Computed values

With r2SCAN+rVV10, we obtain for amorphous aluminum silicon titanium oxide (Al0.73Si0.16Ti0.11O1.635) (remark: a learned potential made the glass) a density of 3.06 g/cm³. Calculations on YFeAl3 [Pnma] with r2SCAN yield a formation energy of -0.4 eV/atom. Calculations on Sc8C3N [R-3m] with r2SCAN (remark: metallic, and in good metals electrons carry most of the heat) yield an electronic thermal conductivity by Wiedemann Franz at 300 K of 25 W/(m K), a bulk over shear modulus of 1.60, a longitudinal sound speed of 7.22 km/s, a transverse sound speed of 4.22 km/s, a mean sound speed of 4.68 km/s, a Debye temperature of 540 K and a minimum lattice thermal conductivity of 1.3 W/(m K). Calculations on HfCo4As2 [P42/mnm] with r2SCAN yield a formation energy of -0.3 eV/atom. Calculations on monoclinic As2Se3(010)/tetragonal BaTiO3(210) with r2SCAN+rVV10 with HSE06 band edges yield a valence offset (film less substrate) of 2.02 eV and a conduction offset (film less substrate) of 0.705 eV. With r2SCAN+rVV10, we obtain for amorphous IGZO (In:Ga:Zn = 71:16:13) (remark: a learned potential made the glass) an electronic dielectric constant of 4.43 and a static dielectric constant of 16.5. Calculations on Sr6BiFe(BO3)6 [R-3] (300 K) with r2SCAN+U yield a lattice thermal conductivity within one 100 nm grain (a) of 1.1 W/(m K), a lattice thermal conductivity within one 100 nm grain (b) of 1.1 W/(m K) and a lattice thermal conductivity within one 100 nm grain (c) of 1.4 W/(m K). With PBEsol, we obtain for Rb2PbCd2Se4 [C2/m] a lowest optical phonon at the zone centre (negative if imaginary) of 35.12 cm⁻¹, a mean electronic relative permittivity of 6.502 and a long-wavelength refractive index (mean over directions) of 2.550. With the study of doping limits (r2SCAN, against HSE06's band edges), we obtain for CdZn4Se4S [Imm2] a n-type doping limit below the conduction-band bottom of -0.26 eV and a p-type doping limit above the valence-band top of -0.32 eV. With r2SCAN+rVV10 with HSE06 band edges, we obtain for substitutional La on the Hg site in MgHg2CdTe4 [I-42m] (growth conditions giving the lowest defect formation energy) a formation energy with Fermi level in mid gap of 1.33 eV. Calculations on Ho2AlSi2 (121) [Immm] (outermost layer Ho, subsurface Si) with r2SCAN yield an outer atoms move out from slab middle (Ho) of -0.11 Å. Calculations on Fr2MnI2Cl4 [I4/mmm] with r2SCAN+rVV10 yield a calculated band gap of 0.3 eV.